Simulation summary

Calculations on wilkmanite (Ni3Se4) (C2/m) with G₀W₀@r²SCAN yield an inelastic mean free path of electrons at 5 eV from one-shot GW of 2.2 nm, a hot-hole lifetime at 2 eV (G0W0) of 4.6 fs and a hole λ_inel (2 eV, G₀W₀) of 0.5 nm.